Q: What does HISS give for FeCoPt4Ni4 (P4mm) (remark: another spin order may be lower)?
A: The net magnetic moment is 11.15 μB/formula unit.

Task: estimate the PBEsol+SOC result for AgMnAuAsTe4 (I-4, #82) (remark: another spin order may be lower).
Answer: magnetic moment 4.05 μB per formula unit

Q: What does DFT (PBE) give for SrPt2Hg2 (I4/mmm, #139)?
A: The total spin moment per formula unit is 0.00 μB.

Task: estimate the HSE06 hybrid DFT result for Cu2VGaO4 (P-6m2) (remark: another spin order may be lower).
Answer: magnetic moment per formula unit 2.0 μB

Q: What does LAK give for Cu3PtNi2 (P3m1, #156) (remark: another spin order may be lower)?
A: The M_tot is 1.46 μB per formula unit.

Task: estimate the optB86b-vdW result for cadmium diarsenide (I4122, #98).
Answer: magnetic moment per formula unit 0.00 μB

Task: estimate the r2SCAN meta-GGA result for TaTi2 (Fd-3m, #227) (remark: another spin order may be lower).
Answer: magnetic moment 2.07 μB per formula unit

Q: What does r2SCAN meta-GGA give for Si2BP (Pmm2)?
A: The M_tot is 0.00 μB per formula unit.